First-principles data

## Si$_{42.86}$N$_{57.14}$ glass (at.%), lead dopant on a silicon site (PbSi), mean across sites
hybrid DFT (HSE06) results
remark: this method failed its lab check in oxides; a learned potential made the glass
acceptor level (0/-) above E$_v$: 2.02 eV
acceptor level (0/-) below E$_c$: 2.19 eV
double acceptor level (-/2-) above E$_v$: 1.72 eV
double acceptor level (-/2-) below E$_c$: 2.49 eV
transition level (0/2-) above E$_v$: 1.87 eV
transition level (0/2-) below E$_c$: 2.34 eV